r2SCAN run on HfCu₆Zn₂Ga₄(010) surface (space group Immm, No. 71) finished: r2SCAN-calculated energy of nondissociative adsorption of NH₃ = -1.23 eV